First-principles data

Nb14RhSn (Cmmm) by r2SCAN -> mean Bader charge (Nb) 0.16 e, mean Bader charge (Rh) -1.38 e, mean Bader charge (Sn) -0.87 e
GdAgS2 (gadolinium silver sulfide) (R-3m, no. 166) by MACE-MPA-0 (machine-learned potential) (remark: without LO-TO splitting) -> top optical phonon 256 cm⁻¹